{"formula": "Sr2AgHg", "sg": "#38", "xc": "DFT (r2SCAN)", "resistivity times mean free path along worst axis [×10⁻¹⁶ Ω m²]": 23.6}
{"formula": "BaRuSn4", "sg": "I4/mcm", "xc": "DFT (r2SCAN)", "resistivity times mean free path along worst axis [×10⁻¹⁶ Ω m²]": 79.6}
{"formula": "Sc8Al2Sn", "sg": "#12", "xc": "DFT (r2SCAN)", "resistivity times mean free path along worst axis [×10⁻¹⁶ Ω m²]": 52.9}
{"formula": "Ba12PtAu6", "sg": "#148", "xc": "DFT (r2SCAN)", "resistivity times mean free path along worst axis [×10⁻¹⁶ Ω m²]": 56.6}
{"formula": "Sc2Rh4ZnIn", "sg": "P4/mmm", "xc": "DFT (r2SCAN)", "resistivity times mean free path along worst axis [×10⁻¹⁶ Ω m²]": 16.1}
{"formula": "LiLaGe2", "sg": "#62", "xc": "DFT (r2SCAN)", "resistivity times mean free path along worst axis [×10⁻¹⁶ Ω m²]": 73.7}
{"formula": "ScPd2Zn", "sg": "I4/mmm", "xc": "DFT (r2SCAN)", "resistivity times mean free path along worst axis [×10⁻¹⁶ Ω m²]": 26.0}
{"formula": "CuSbTeO6", "sg": "#163", "xc": "r2SCAN+U", "resistivity times mean free path along worst axis [×10⁻¹⁶ Ω m²]": 427}
{"formula": "Sc2ZrNiAg2Al3", "sg": "#38", "xc": "DFT (r2SCAN)", "resistivity times mean free path along worst axis [×10⁻¹⁶ Ω m²]": 26.1}
{"formula": "Nb3WB4", "sg": "#6", "xc": "DFT (r2SCAN)", "resistivity times mean free path along worst axis [×10⁻¹⁶ Ω m²]": 15.6}
{"formula": "Pd3Bi", "sg": "#51", "xc": "DFT (r2SCAN)", "resistivity times mean free path along worst axis [×10⁻¹⁶ Ω m²]": 26.7}
{"formula": "Sc2Mn2GeSiC", "sg": "#8", "xc": "DFT (r2SCAN)", "resistivity times mean free path along worst axis [×10⁻¹⁶ Ω m²]": 57.2, "spin polarisation of current [%]": -3}
{"formula": "PtSb", "sg": "P21/m", "xc": "DFT (r2SCAN)", "resistivity times mean free path along worst axis [×10⁻¹⁶ Ω m²]": 12.4}
{"formula": "ordered Hf0.25Ti0.75N", "sg": "#65", "xc": "DFT (r2SCAN)", "resistivity times mean free path along worst axis [×10⁻¹⁶ Ω m²]": 7.62}
{"formula": "Y3NiAl2", "sg": "#62", "xc": "DFT (r2SCAN)", "resistivity times mean free path along worst axis [×10⁻¹⁶ Ω m²]": 48.5, "spin polarisation of current [%]": 17}
{"formula": "Sc4AsSe3", "sg": "#139", "xc": "DFT (r2SCAN)", "resistivity times mean free path along worst axis [×10⁻¹⁶ Ω m²]": 38.6}
{"formula": "SrCoIrGe2", "sg": "#119", "xc": "DFT (r2SCAN)", "resistivity times mean free path along worst axis [×10⁻¹⁶ Ω m²]": 28.7}
{"formula": "Mg3GaSn2", "sg": "#15", "xc": "DFT (r2SCAN)", "resistivity times mean free path along worst axis [×10⁻¹⁶ Ω m²]": 16.3}
{"formula": "Y6PdAg5", "sg": "#65", "xc": "DFT (r2SCAN)", "resistivity times mean free path along worst axis [×10⁻¹⁶ Ω m²]": 14.7}
{"formula": "PdGeTe", "sg": "#29", "xc": "DFT (r2SCAN)", "resistivity times mean free path along worst axis [×10⁻¹⁶ Ω m²]": 87.0}
{"formula": "SrLa2In2", "sg": "#127", "xc": "DFT (r2SCAN)", "resistivity times mean free path along worst axis [×10⁻¹⁶ Ω m²]": 71.0, "spin polarisation of current [%]": 13}
{"formula": "Sc4HfAl3", "sg": "#123", "xc": "DFT (r2SCAN)", "resistivity times mean free path along worst axis [×10⁻¹⁶ Ω m²]": 53.7}
{"formula": "La8RuSn2", "sg": "#12", "xc": "DFT (r2SCAN)", "resistivity times mean free path along worst axis [×10⁻¹⁶ Ω m²]": 33.9}
{"formula": "Rh4AuZn5", "sg": "#123", "xc": "DFT (r2SCAN)", "resistivity times mean free path along worst axis [×10⁻¹⁶ Ω m²]": 20.1}